Simulation summary

Formula; Space group; Functional; Peak dimensionless figure of merit for electron carriers at 300 K with the calculated phonon thermal conductivity κph
hexagonal ScAlCO; No. 186; derived from AMSET without the carriers' screening of phonons (r2SCAN's bands fitted to HSE06's, with spin-orbit coupling), and from the phonons' Boltzmann equation (r2SCAN); 0.0191